Calculated properties

Y4P3Bi (Cmmm); r2SCAN; volume per atom: 24.9 Å3/atom
amorphous 42.9In2O3·37.1GeO2·20SnO2; r2SCAN+rVV10 (remark: a learned potential made the glass); density d: 6.31 g/cm^3
lanthanum nickel iridium phosphide (La2NiIr4P3) (P-4m2); r2SCAN; lanthanum 5d occupation number per atom: 2.3; centroid of the occupied La 5d PDOS (E_F = 0): -3.32 eV; lanthanum 4f occupation number per atom: 0.2; centroid of the occupied La 4f PDOS (E_F = 0): -2.35 eV; nickel 3d occupation number per atom: 8.8; centroid of the occupied Ni 3d PDOS (E_F = 0): -2.04 eV
amorphous Y2O3, F on O's site, mean over sites, Fermi level at the valence band's top, against F2 molecules and O2 molecules; HSE06 (remark: this method failed its lab check; a learned potential made the glass); ΔE_f (charge state +1): -3.96 eV
Ta-V-Pt compound TaVPt6 (Cmmm); PET-OMat-S (machine-learned potential); lowest q = 0 optical phonon frequency ν_opt (minus sign if imaginary): 47.78 cm⁻¹
Pd-Pt-Cu compound Pd2Pt3Cu3 (C2/m); r2SCAN; mean Bader basin volume V_Bader of Pd: 14.5 Å^3; mean Bader basin volume V_Bader of Pt: 16.7 Å^3; mean Bader basin volume V_Bader of Cu: 10.9 Å^3
strontium calcium copper fluoride (SrCaCu2F8) (I-4), Li(i)^{×} defect, supercell of 24 atoms; LDA+U; net spin magnetic moment per cell: 3 μB; maximum local spin moment: 0.654 μB
Sr2CdTeO6 (P21/c), electron carriers; r2SCAN with spin–orbit coupling; absolute Seebeck coefficient S(T = 900 K) at doping level N = 1e+18 cm⁻³: -524 μV/K; absolute Seebeck coefficient S(T = 900 K) at doping level N = 1e+19 cm⁻³: -328 μV/K; absolute Seebeck coefficient S(T = 900 K) at doping level N = 1e+20 cm⁻³: -148 μV/K
Pd12Bi3Te (P4/mmm); r2SCAN; intraband plasma frequency: 3.02 eV; √⟨v_F²⟩: 2.83 ×10⁵ m/s; ρ_0 × λ: 19.0 ×10⁻¹⁶ Ω m²; smallest principal plasma frequency: 2.46 eV; ω_p,max: 3.27 eV; best-axis ρλ: 16.1 ×10⁻¹⁶ Ω m²
Sr6As2PN (P21/c); r2SCAN+rVV10; calculated smallest direct band-gap energy E_g,dir: 1.19 eV
CuAu-ordered CuInTe2; r2SCAN with spin–orbit coupling (remark: The undoped crystal's own electrons and holes change the coefficient by 10 μV/K or more up to 10¹⁸ per cm³ at 300 K, up to 10¹⁹ at 600 K and up to 10²⁰ at 900 K, and the second set's often at heavier doping and lower temperature too. Those values, of which some even have their sign reversed, hang on the gap, and on giving electrons and holes the same relaxation time. r2SCAN usually makes a gap too narrow. HSE06 gives these bands a gap of 0.63 eV); thermoelectric power of the undoped crystal at 300 K with density-of-states scattering: -315 μV/K; thermoelectric power of the undoped crystal at 600 K with density-of-states scattering: -189 μV/K; thermoelectric power of the undoped crystal at 900 K with density-of-states scattering: -154 μV/K
nickel zinc germanide (Ni2Zn3Ge) (Fd-3m); r2SCAN; nickel 3d occupation number per atom: 9.0; centroid of the occupied Ni 3d PDOS (E_F = 0): -2.28 eV; zinc 3d occupation number per atom: 10; centroid of the occupied Zn 3d PDOS (E_F = 0): -7.66 eV; germanium 4s occupation number per atom: 1.6; centroid of the occupied Ge 4s PDOS (E_F = 0): -9.83 eV
Fe(NH3)2PO4 (Pnma); r2SCAN+U; iron 3d occupation number per atom: 5.6; barycentre of the filled part of the Fe 3d band referenced to the valence band edge E_v: -5.44 eV; phosphorus 3p occupation number per atom: 1.0; barycentre of the filled part of the P 3p band referenced to the valence band edge E_v: -4.84 eV; oxygen 2p occupation number per atom: 5.1; barycentre of the filled part of the O 2p band referenced to the valence band edge E_v: -2.63 eV
BaIn2Si3O10 (P21/m), absolute temperature 600 K; r2SCAN; frequency at 50% cumulative lattice thermal conductivity for 100 nm grains: 62 cm⁻¹; frequency at 90% cumulative lattice thermal conductivity for 100 nm grains: 304 cm⁻¹
SrScS2Cl (C2/m); SCAN+rVV10 (remark: doubtful: it includes the strain energy of another functional's geometry); formation enthalpy: -2.31 eV/atom
rubidium gold chloride (Rb2AuCl) (Cmcm); r2SCAN+rVV10; splitting of the top two valence bands: 2.07 eV
Sc4SiTe3 (I4/mmm); r2SCAN; avg. Im ε_inter for λ from 800 to 2500 nm: 9.4
yttrium lutetium vanadium oxide (YLuV2O8) (I-4m2); HSE06; lowest q = 0 optical phonon frequency ν_opt (minus sign if imaginary): 106.5 cm⁻¹
praseodymium copper germanide (PrCu2Ge2) (I4/mmm), (100) surface, 4.1 Å thick; PBEsol+U; workfunction: 4.06 eV
lanthanum cadmium oxide (La2CdO4) (C2/m); r2SCAN; electron density-of-states effective mass: 0.70 mₑ; effective density of states at the conduction band edge at 300 K: 1.5e+19 per cm³; energy distance from the lowest conduction band to the next: 1.62 eV; hole effective mass m_h*: 3.5 mₑ; valence band DOS mass: 6.6 mₑ; effective DOS N_v (T = 300 K): 4.3e+20 per cm³
LiYTe2 (R3m); rVV10 (remark: without LO-TO splitting); maximum zone-center phonon frequency (no LO-TO splitting): 281 cm⁻¹
Hg2Ge2AsP3 (C2), electron carriers; HSE06 with spin–orbit coupling; (PF/τ)_max (300 K): 0.78 ×10¹⁰ W/(m K² s); (PF/τ)_max (600 K): 2.1 ×10¹⁰ W/(m K² s); (PF/τ)_max (900 K): 5.3 ×10¹⁰ W/(m K² s)
C6H4N2O5 (P212121); r2SCAN+rVV10 shifted to the HSE06 gap; long-wavelength limit of the optical refractive index n_∞: 1.90; high-frequency dielectric constant: 3.61; index of refraction at 589 nm: 2.03; zero-frequency electronic birefringence Δn(0): 0.315; optical birefringence at 589 nm: 0.454; V_d: 7.2
Sr2EuSbBr3 (P4/mmm); r2SCAN+rVV10 shifted to the HSE06 gap; ordinary refractive index at 589 nm: 2.26; refractive index along the c axis at 589 nm: 2.41